DFT results

Q: What does HSE06 give for Cd incorporated on the Ti site (Cd_Ti) in amorphous titanium-oxygen (33.3 at.% Ti and 66.7 at.% O) (remark: this method missed its lab check; a learned potential made the glass; only 2 of 6 sites gave a value)?
A: The standard deviation over sites of the vertical charge transition level above the VBM, charge -1 to -2 is 0.09 eV.

Task: estimate the HSE06 result for Ti on Hf's site in amorphous HfSiO4 (remark: this method missed its lab check; a learned potential made the glass; only 3 of 6 sites gave a value; often inside a band).
Answer: standard deviation over sites of the vertical charge transition level above the VBM, charge -1 to -2 0.12 eV